Calculations on LiAg2TlSe2 [P-3m1] with LDA yield a cell volume V of 125.5 Å³ and a number of formula units Z of 1.

Calculations on NdSe2 [P4/nmm, #129] with r²SCAN yield a cell volume V of 148.5 Å³ and a number of atoms in the cell of 6.